{"formula": "inverse Heusler Fe₂CoGe", "case": "-2% biaxial strain in the (110) plane", "xc": "MACE-MPA-0 (machine-learned potential)", "volume per atom [Å^3/atom]": 11.6}